Computed values

Within r²SCAN, NaNb₂O₄(PO₄) [P2₁2₁2₁] is found to have a unit cell volume of 649.9 Å³ and a number of atoms in the cell of 48. Y₂FeRh₂Ir₂B₄ [Fmmm] was studied in r²SCAN, where its unit cell volume equals 573.3 Å³ and its number of atoms in the cell equals 44.